DFT results

Task: estimate the DFT-r2SCAN result for Cs4AuI2Cl in P-1, triclinic.
Answer: calculated minimum vertical band gap 3.670 eV

Q: What does DFT-PBEsol give for Cs4CdSc2Cl12 (cesium cadmium scandium chloride) in R-3m, rhombohedral (shear strain of +1.12% between the [11-20] and [1-100] directions)?
A: The calculated minimum vertical band gap is 3.643 eV.

Task: estimate the GW (G0W0 from r2SCAN) result for ordered In0.25Ga0.75P in Pm, monoclinic.
Answer: calculated minimum vertical band gap 1.981 eV

Q: What does GW (G0W0 from PBE) give for La2CuPS5 in Ima2, orthorhombic?
A: The calculated minimum vertical band gap is 2.723 eV.

Task: estimate the PBEsol+D3(BJ) result for HgMgS2 in R3m.
Answer: calculated minimum vertical band gap 0.814 eV

Q: What does TASK give for the (110) surface of Si2CGe in Fmm2 (8.1 Å film)?
A: The calculated minimum vertical band gap is 0.214 eV.

Q: What does DFT-HSE06 give for CsKRb2Mg4Bi4 in I4mm, tetragonal?
A: The calculated minimum vertical band gap is 0.948 eV, the hole effective mass m_h* harmonically averaged over directions is 0.425 mₑ, the G_H is 11.97 GPa, the E_Hill is 29.44 GPa, the second-order elastic constant C11 is 44.58 GPa and the second-order elastic constant C12 is 8.59 GPa.

Q: What does HSE12s give for lithium niobate-type zinc metagermanate?
A: The calculated minimum vertical band gap is 4.170 eV.

Q: What does r2SCAN+D3(BJ)-ATM give for CS14 in R-3m, rhombohedral (under 6 GPa)?
A: The calculated minimum vertical band gap is 2.420 eV.

Task: estimate the DFT-HSE06 result for KInS (potassium indium sulfide) in P2_1/m, monoclinic (biaxial ε_∥ = +2%, (001) plane).
Answer: calculated minimum vertical band gap 1.890 eV

Task: estimate the DFT-r2SCAN result for CdTiSO6 in P-31c.
Answer: calculated minimum vertical band gap 2.824 eV

Task: estimate the B1WC result for LiZn2GaS4 (lithium zinc gallium sulfide) in I-42m, tetragonal (biaxial ε_∥ = -0.8%, (100) plane).
Answer: calculated minimum vertical band gap 3.561 eV